With OFR2, we obtain for CaYRh2 in P4/mmm, #123 a cell volume per atom of 19.5 Å³/atom.

Calculations on Hg2MnZnS2Se2 in P1, #1 (-1.5% biaxial strain in the (001) plane) with r²SCAN+rVV10 yield a calculated bandgap of 0.80 eV.

With r2SCAN, we obtain for BaAgIn2Ga in I4mm, #107 (remark: metallic, and in good metals electrons carry most of the heat) a ratio of bulk modulus to shear modulus of 1.75, a longitudinal sound velocity vL of 3.57 km/s, a transverse sound velocity of 2.03 km/s, a mean acoustic wave velocity of 2.26 km/s, a Debye temp. of 227 K and a theoretical minimum κL of 0.48 W/(m K).

Calculations on lanthanum aluminate (LaAlO3) in Imma, #74 with r2SCAN yield a formation energy from the elements of -3.62 eV atom⁻¹. Measurements on LaAlO3 (perovskite, R-3c) find a formation enthalpy of -1801.6 kJ/mol (298 K).

Calculations on Te (10-10) deposited on B6As (10-11) with r²SCAN+rVV10 with HSE06 band edges yield a VBO (film relative to the substrate) of 2.26 eV and a CBO (film relative to the substrate) of -0.720 eV.

Calculations on Ac3CuMn2O9 in P-3m1, #164 with HSE06 yield a calculated single-spin-channel band gap of 4.24 eV.

Calculations on AgBSe2 in C2/c, #15 with r²SCAN shifted to the HSE06 gap yield a RI (long-wavelength limit) of 2.84, a high-frequency dielectric constant of 8.05, a n(589 nm) of 3.20, a double refraction at long wavelengths of 0.216, a birefringence at 589 nm of 0.219 and a direct optical absorption onset E_onset at 1 μm⁻¹ of 2.26 eV.

With r2SCAN, we obtain for Zr2Ni4ZnAl in P-3m1, #164 a plasma frequency of 4.38 eV, an rms band velocity at the Fermi level of 3.87 ×10⁵ m/s, an interconnect figure of merit ρλ of 10.6 ×10⁻¹⁶ Ω m², a smallest principal plasma frequency of 4.10 eV, a maximum plasma frequency of 4.51 eV and a ρ × λ (best axis) of 10.1 ×10⁻¹⁶ Ω m².

Calculations on F on O's site in CsNaTiO3 in Cmcm (site 8e at 0.29 0 0) with r²SCAN with HSE06 band edges yield a N_unpaired (q = +1) of 0.00 and a N_unpaired (q = 0) of 1.

Calculations on BaTe4O9 in C2/c, #15 with r2SCAN yield an elastic constant C44 of 23.5 GPa, an elastic constant C55 of 12.8 GPa, an elastic constant C66 of 10.9 GPa, an elastic constant C15 of -6.9 GPa, an elastic constant C25 of 2.3 GPa and an elastic constant C35 of 4.7 GPa.

Calculations on the (1 0 1) face of C3H6KO7P in P212121, #19 (H (out of KH) termination above H (out of HC), HO2 (out of KHO3), KO (out of KHO3), O, C (out of HC), P, C, H, K (out of KH) and H) with r²SCAN+rVV10 yield a surface energy of 0.35 J/m2.

Calculations on AuAsAt in P-1, #2 with r²SCAN+rVV10 shifted to the HSE06 gap yield a principal refractive index at 589 nm (24° from b) of 2.51, an index of refraction at 5° to the a-axis for a wavelength of 589 nm of 4.69 and a n at 589 nm along the indicatrix axis 15° from the crystallographic c axis of 5.87.

With r²SCAN+rVV10, we obtain for Ti2TaSe6 in P-31m a plasma frequency of 2.86 eV, an rms band velocity at the Fermi level of 4.13 ×10⁵ m/s, an interconnect figure of merit ρλ of 25.8 ×10⁻¹⁶ Ω m², a smallest principal plasma frequency of 1.08 eV, a maximum plasma frequency of 3.42 eV and a ρ × λ (best axis) of 18.2 ×10⁻¹⁶ Ω m².

With PBEsol, we obtain for alpha-B in R-3m a shear modulus (VRH average) of 204.1 GPa, a polycrystalline Young's modulus (Hill) of 466.9 GPa, a C11 of 471.4 GPa, a C12 of 113.2 GPa and a C13 of 46.94 GPa. As measured, B (phase not stated) has a shear modulus of 203 GPa. As measured, B (rhombohedral, R-3m) has a Young's modulus of 400 GPa.

With HSE06 + SOC, we obtain for conduction-band electrons in Sb2AsS2 in C2/m, #12 an absolute Seebeck coefficient S(T = 900 K) at doping level N = 1e+18 cm⁻³ of -302 μV K⁻¹, an absolute Seebeck coefficient S(T = 900 K) at doping level N = 1e+19 cm⁻³ of -360 μV K⁻¹, an absolute Seebeck coefficient S(T = 900 K) at doping level N = 1e+20 cm⁻³ of -195 μV K⁻¹ and an absolute Seebeck coefficient S(T = 900 K) at doping level N = 1e+21 cm⁻³ of -95 μV K⁻¹.

With rSCAN, we obtain for HfPdNiAl in P-3m1 a cell volume per atom of 15.5 Å³/atom.

With PBEsol, we obtain for Ti2GaB6 in R-3m, #166 a DOS near EF (about ±0.2 eV) of 0.196 states/eV per atom, a shear modulus (VRH average) of 173.1 GPa, a polycrystalline Young's modulus (Hill) of 414.9 GPa, a C11 of 537.3 GPa, a C12 of 151.6 GPa and a C13 of 85.40 GPa.

Calculations on Fe replacing Zn (Fe_Zn) in ordered Cd0.125Zn0.875Se in F-43m, #216 (site 24g at 0.0 0.25 0.25) with r²SCAN with HSE06 band edges yield a (+/0) level relative to the valence band maximum of 0.74 eV and a (+/0) level's depth below the conduction band minimum of 1.47 eV.

Calculations on the (100) surface of PbVO3Cl in Pnma (ending in Pb over O) with r²SCAN+rVV10 yield a perpendicular relaxation of the outermost lead atoms away from the slab's central plane of -0.18 Å.

With r2SCAN, we obtain for BaSrMg2F8 in I-4 (remark: signs depend on the cell's orientation) a piezoelectric coefficient e14 of -0.20 C m⁻², a piezoelectric coefficient e15 of -0.18 C m⁻², a piezoelectric coefficient e31 of -0.04 C m⁻² and a piezoelectric coefficient e36 of 0.03 C m⁻².

Calculations on MgTiAs2O6 in P3m1, #156 with r2SCAN yield a maximum electromechanical coupling coefficient k_t² of 3.2 %, a maximum longitudinal piezoelectric coefficient d33 of 6.2 pC/N, a maximum longitudinal piezoelectric stress coefficient of 0.71 C m⁻², a maximum effective transverse piezoelectric coefficient e31,f of 0.65 C m⁻², a highest longitudinal piezoelectric g constant of 43.0 mV m/N and a maximum piezoelectric energy-harvesting FOM (e31,f)²/(ε_0ε_r) of 1.7 GPa.

Calculations on GaVO3 in Cmcm with r²SCAN+U and HSE06 yield a highest polar longitudinal optical phonon frequency of 774 cm-1.

With r²SCAN+U and HSE06, we obtain for BaVF5 in P212121, #19 a high-frequency dielectric constant of 2.40, an ε_ionic of 6.73, a refraction index of 1.55, a linear birefringence of 0.030, a reflectivity below the band gap of 0.046 and an electronic dipole polarizability of 7.62 Å³ per formula unit.

Calculations on Y2B5 in P21/c, #14 with r2SCAN yield an average QTAIM charge of Y of 1.63 e and an average QTAIM charge of B of -0.65 e.

With PBEsol, we obtain for the (1 0 1) face of scheelite zirconium germanate (8.8 Å film) a surface energy of 1.63 J/m2.

With r²SCAN with HSE06 band edges, we obtain for B vacancy in Sr2BN2F in Pnma (in the growth that favours it most) a formation energy at the VBM for charge state -3 of 11.82 eV.

With HSE06, we obtain for C12H16N2OS in P-1, #2 a calculated lowest direct bandgap of 4.22 eV and a calculated SOC-corrected band gap of 4.18 eV.

Calculations on interstitial Hf diffusion in orthorhombic yttrium fluoride in Pnma, #62 (4+ charge state) with r2SCAN (remark: The lowest form's or the saddle's largest moves, in the smaller cell and then in HSE06, add up to over 0.8 Å, so HSE06's value is less sure) yield a migration energy along [0 1 0] of 1.52 eV and an upper limit on E_mig for 3D diffusion of 1.88 eV.

With r2SCAN, we obtain for Cu2GaAl in Pmmn a real part of the relative permittivity at 633 nm of -7.6 and a dielectric loss factor ε″ at 633 nm wavelength of 45.

Calculations on At2Br in C2, #5 with r²SCAN+rVV10 yield an electron DOS effective mass of 2.1 m₀, an effective DOS Nc (T = 300 K) of 7.5e+19 per cm³, a gap to the next-higher conduction band of 0.67 eV, an effective hole mass of 1.5 m₀, a hole DOS mass mdh of 1.6 m₀ and a Nv at 300 K of 4.9e+19 per cm³.

With r²SCAN+U, we obtain for FrMn(SeO4)2 in C2/m, #12 an energy above the ground-state hull of 0.0 meV per atom, a volumetric mass density of 4.44 g/cm³ and a DFT+SOC formation energy of -1.283 eV atom⁻¹.

With r2SCAN, we obtain for CaMg14Ti in Pm a formation energy from the elements of 0.06 eV atom⁻¹.